Simulation summary

r2SCAN+U gives Ag3Mn4ZrO12 (Im-3, No. 204) a hull distance of 118 meV atom⁻¹, a density of states at the Fermi level of 0.18 per eV per atom, a band value of the electronic specific heat coefficient of 8.6 mJ/(mol K²) and a D_calc of 6.65 g cm⁻³. r2SCAN+rVV10 gives amorphous Ge40Sb29Se31 (remark: a learned potential made the glass) a vibrational entropy at 300 K of 4.96 k_B per atom and a zero-point vibrational energy (ZPVE) of 25.1 meV atom⁻¹.